## Au6Pd (No. 123)
DFT-r2SCAN results
CIELAB lightness L*: 79
CIE 1976 a* coordinate: 2
CIELAB b* (+ yellow, − blue): 3
chroma C*: 3

## AuRh5Hf2 (No. 55)
DFT-r2SCAN results
CIELAB lightness L*: 74
CIE 1976 a* coordinate: 0.00
CIELAB b* (+ yellow, − blue): -9
chroma C*: 9